{"compound": "Li₂H₆PtO₆", "space_group": "P3̄", "system": "(0001) in-plane biaxial strain of -2.25%", "method": "BEEF-vdW", "lowest optical-branch frequency at the BZ center (negative for an imaginary mode) [1/cm]": 109.2}
{"compound": "Sr3Ir2O7", "space_group": "P2/c", "method": "r2SCAN", "rigidity modulus [GPa]": 53, "Young's modulus of elasticity [GPa]": 143}